First-principles data

Task: estimate the r2SCAN result for Cs2AlP3O10 (space group P21/c).
Answer: ΔHf -2.63 eV atom⁻¹

Q: What does r2SCAN with HSE06 band edges give for N on O's site in Zn3Mo2O9 (space group P21/m) (site 2e at 0.34 0.25 0.74)?
A: The (+3/+2) triple donor level below the conduction band is 4.43 eV, the (0/-1) acceptor level above the valence band is 1.63 eV and the (0/-1) acceptor level below the conduction band is 2.86 eV.